[DFT-r2SCAN] ordered Sn₀.₅Si₀.₅S₂ in I-4: volume of the unit cell (12 atoms) = 306.4 Å³